Calculated properties

PdSe2O5 [#15] (for T = 300 K) was studied in r²SCAN+rVV10, where its lattice thermal conductivity within one 100 nm grain (a) equals 1.9 W/(m K), its lattice thermal conductivity within one 100 nm grain (b) equals 2.6 W/(m K) and its lattice thermal conductivity within one 100 nm grain (c) equals 4.0 W/(m K).
the rubidium lanthanum sulfide RbLaS2 [#166] (for T = 600 K) was studied in r²SCAN+rVV10, where its lattice thermal conductivity within one 100 nm grain (a) equals 1.6 W/(m K), its lattice thermal conductivity within one 100 nm grain (b) equals 1.6 W/(m K) and its lattice thermal conductivity within one 100 nm grain (c) equals 0.88 W/(m K).
Eu2H3Br [P-3m1] (at 300 K) was studied in r2SCAN, where its lattice thermal conductivity within one 100 nm grain (a) equals 2.5 W/(m K), its lattice thermal conductivity within one 100 nm grain (b) equals 2.5 W/(m K) and its lattice thermal conductivity within one 100 nm grain (c) equals 2.1 W/(m K).
Zn2SiSe4 [I-42m] (at 300 K) was studied in r2SCAN, where its lattice thermal conductivity within one 100 nm grain (a) equals 3.1 W/(m K), its lattice thermal conductivity within one 100 nm grain (b) equals 3.1 W/(m K) and its lattice thermal conductivity within one 100 nm grain (c) equals 5.0 W/(m K).